formula, symmetry, system, method, result
Hf2ZnN, "P6_3/mmc, #194", -, r2SCAN meta-GGA, formation energy per atom -1.04 eV atom⁻¹
K3HoBr6, "P2_1/c, #14", -, r2SCAN+rVV10, volume per atom 34.3 Å³ per atom
SrFeSi4O10, "P4/ncc, #130", -, r2SCAN+U, in-plane electron effective mass m*ab 0.52 m0; electron effective mass along c 0.61 m0
TmAgS2, "I4_1md, #109", -, r2SCAN meta-GGA, electron density-of-states effective mass 0.29 m0; conduction-band effective DOS at 300 K 3.9e+18 per cm³; energy separation to the next conduction band 0.31 eV; mh* 0.60 m0; density-of-states mass md* for holes 1.9 m0; effective DOS Nv (T = 300 K) 6.6e+19 per cm³
Hf2Zr2CN3, "Pmm2, #25", -, PET-OMat-S (machine-learned potential), frequency of the lowest Γ-point optical mode (negative values denote imaginary frequencies) 111.9 1/cm
Sc2NbC2, "R-3m, #166", -, r2SCAN meta-GGA, absorptive part of the interband relative permittivity at 3 eV 9.0; absorptive part of the interband relative permittivity at 5 eV 8.6
ordered Mg0.5Zn0.5S (110), "Pna2_1, #33", "ZnS termination above MgS, from the bulk band edges", HSE06 hybrid DFT, surface ionization potential (IP) 6.97 eV
Hf3AgN, "Cmcm, #63", -, r2SCAN meta-GGA, hafnium 5d occupation number per atom 2.9; normalized first moment of the occupied Hf 5d projected density of states about EF -2.32 eV; silver 4d occupation number per atom 9.6; normalized first moment of the occupied Ag 4d projected density of states about EF -5.67 eV; nitrogen 2p occupation number per atom 4.1; normalized first moment of the occupied N 2p projected density of states about EF -5.40 eV
Ag4(SO4)Te, P213, -, r2SCAN meta-GGA, largest linear electro-optic coefficient 2.58 pm/V; maximum electro-optic figure of merit n³r 41.3 pm/V; maximum electro-optic figure of merit n³r/ε (ε along the field) 3.59 pm/V; refractive index (RI) 2.519
Li2S·5H2O, "Cmcm, #63", -, r2SCAN + spin-orbit coupling, spin-splitting energy ΔE (VB) 0.00 meV; valence-band spin-splitting constant 0.00 eV Å; conduction-band spin splitting 0.00 meV; conduction band spin splitting parameter αc 0.00 eV Å
post-perovskite magnesium metagermanate, "Cmcm, #63", "N_O center, 8f (0, 0.37, 0.56)", r2SCAN with HSE06 band edges, E(0/-1) - E_VBM 2.72 eV; E_CBM - E(0/-1) 2.01 eV
Nb6MoPt, "I4/mmm, #139", -, r2SCAN meta-GGA, G 66.9 GPa; tensile modulus 181 GPa; lateral contraction ratio ν 0.35; calculated density 10.2 g/cm³; bulk modulus 204 GPa; elastic anisotropy (universal index) 0.06
C40 tantalum digermanide, -, -, WC, N(E) within ~0.4 eV of EF 0.321 states/eV per atom
V5Zn, "Cmmm, #65", -, HSE06 hybrid DFT, frequency of the lowest Γ-point optical mode (negative values denote imaginary frequencies) 139.7 1/cm
Ca(SCN)2·4H2O, "P3_221, #154", -, r2SCAN + spin-orbit coupling, spin-splitting energy ΔE (VB) 0.00 meV; conduction-band spin splitting 0.00 meV
Al2AmCl8, "P2/c, #13", -, r2SCAN+rVV10, CBM effective mass 0.58 m0